Calculations on rutile manganese(IV) oxide with GW (G0W0@r2SCAN) yield a quasiparticle residue at the top of the valence band of 0.68 and a CBM quasiparticle weight Z of 0.68.